{"compound": "Y2TiRh3", "space_group": "P4/mmm", "method": "r2SCAN meta-GGA", "intrinsic resistivity at 300 K [μΩ·cm]": 27.6}